Computed values

Pt(NH3)2(OH)Cl·H2O (space group No. 14) | r²SCAN+rVV10 | E above hull: 62 meV/atom | cohesive energy E_c: 3.60 eV/atom | mass density: 3.48 g cm⁻³ | formation energy E_f calculated with spin–orbit coupling (SOC): -0.679 eV/atom
Bi2TmLi3Se6 (space group No. 12) | r2SCAN (remark: 4f levels left out) | E above hull: 6 meV/atom | mass density: 6.30 g cm⁻³ | formation energy E_f calculated with spin–orbit coupling (SOC): -1.149 eV/atom
Bi6O5F8 (space group No. 1) | r2SCAN | E above hull: 44 meV/atom | cohesive energy E_c: 3.89 eV/atom | mass density: 8.71 g cm⁻³ | formation energy E_f calculated with spin–orbit coupling (SOC): -1.888 eV/atom
Ti2Rb3Br9 (space group No. 36) | r²SCAN+U+rVV10 | E above hull: 0.0 meV/atom | mass density: 4.02 g cm⁻³
In2CeNaI6 (space group No. 146) | r²SCAN+U | E above hull: 31 meV/atom | mass density: 4.25 g cm⁻³
K2NaIrF6 (space group Fm-3m) | r2SCAN | E above hull: 0.0 meV/atom | cohesive energy E_c: 4.05 eV/atom | mass density: 4.60 g cm⁻³ | formation energy E_f calculated with spin–orbit coupling (SOC): -2.545 eV/atom
HoSeF (space group No. 62) | r2SCAN (remark: 4f levels left out) | E above hull: 20 meV/atom | mass density: 6.97 g cm⁻³
PdFeBi2O6 (space group No. 14) | r²SCAN+U | E above hull: 84 meV/atom | mass density: 9.01 g cm⁻³ | formation energy E_f calculated with spin–orbit coupling (SOC): -1.104 eV/atom
PuCs2Se3 (space group No. 15) | r²SCAN+rVV10 | E above hull: 97 meV/atom | cohesive energy E_c: 3.75 eV/atom | mass density: 5.17 g cm⁻³ | formation energy E_f calculated with spin–orbit coupling (SOC): -1.538 eV/atom
CsCeCuI6 (space group C2) | r²SCAN+rVV10 | E above hull: 76 meV/atom | cohesive energy E_c: 3.14 eV/atom | mass density: 4.47 g cm⁻³ | formation energy E_f calculated with spin–orbit coupling (SOC): -1.134 eV/atom
PuLiI3 (space group No. 11) | r²SCAN+rVV10 | E above hull: 49 meV/atom | cohesive energy E_c: 3.27 eV/atom | mass density: 5.77 g cm⁻³ | formation energy E_f calculated with spin–orbit coupling (SOC): -1.287 eV/atom
KCeSiS4 (space group P21) | r²SCAN+rVV10 | E above hull: 0.0 meV/atom | cohesive energy E_c: 4.86 eV/atom | mass density: 3.16 g cm⁻³ [experiment: density = 3.176 g/cm³ (monoclinic, single crystal, from X-ray cell)]
Na3MnF7 (space group Cm) | r²SCAN+U | E above hull: 65 meV/atom | mass density: 3.00 g cm⁻³
InZn2TeO6 (space group No. 15) | r2SCAN | E above hull: 119 meV/atom | cohesive energy E_c: 3.88 eV/atom | mass density: 6.14 g cm⁻³ | formation energy E_f calculated with spin–orbit coupling (SOC): -1.407 eV/atom
Bi3TlO4I2 (space group No. 38) | r2SCAN | E above hull: 34 meV/atom | cohesive energy E_c: 3.39 eV/atom | mass density: 8.18 g cm⁻³ | formation energy E_f calculated with spin–orbit coupling (SOC): -0.959 eV/atom
Am2Ge2O7 (space group No. 227) | r2SCAN | E above hull: 0.0 meV/atom | cohesive energy E_c: 5.45 eV/atom | mass density: 9.57 g cm⁻³ | formation energy E_f calculated with spin–orbit coupling (SOC): -2.540 eV/atom
Ta2NiZn2O8 (space group No. 15) | r²SCAN+U | E above hull: 9 meV/atom | mass density: 7.83 g cm⁻³ | formation energy E_f calculated with spin–orbit coupling (SOC): -2.450 eV/atom
MgRb2SiS4 (space group No. 70) | r²SCAN+rVV10 | E above hull: 58 meV/atom | cohesive energy E_c: 3.93 eV/atom | mass density: 2.58 g cm⁻³
Mg2HF3 (space group No. 38) | r2SCAN | E above hull: 14 meV/atom | cohesive energy E_c: 4.33 eV/atom | mass density: 2.76 g cm⁻³
Ag2TlRbCl4 (space group No. 23) | r²SCAN+rVV10 | E above hull: 39 meV/atom | cohesive energy E_c: 3.02 eV/atom | mass density: 4.89 g cm⁻³ | formation energy E_f calculated with spin–orbit coupling (SOC): -1.154 eV/atom
SnCd2SiP4 (space group No. 82) | r2SCAN | E above hull: 4 meV/atom | cohesive energy E_c: 3.18 eV/atom | mass density: 4.41 g cm⁻³ | formation energy E_f calculated with spin–orbit coupling (SOC): -0.230 eV/atom
Co3NiBaO8 (space group No. 166) | r²SCAN+U | E above hull: 51 meV/atom | mass density: 4.71 g cm⁻³
Np3LiCs4O12 (space group No. 139) | r²SCAN+U | E above hull: 53 meV/atom | mass density: 6.99 g cm⁻³
CaAgMgF6 (space group P42nm) | r2SCAN | E above hull: 86 meV/atom | cohesive energy E_c: 4.38 eV/atom | mass density: 3.87 g cm⁻³